First-principles data

a learned potential, harmonic, at constant volume, without any electrons' part, on a structure that the potential relaxed and DFT didn't predicts that V36Rh17SiC18 (space group P-6m2) (element: Si) has a harmonic phonon heat capacity at 298 K calculated with a machine-learned potential of 1390 J/(mol K).

PET-OMat, harmonic, at constant volume, on a structure that the potential relaxed and DFT didn't gives InCr2BS6 (space group Pnma) a harmonic phonon heat capacity at 298 K calculated with a machine-learned potential of 213 J/(mol K).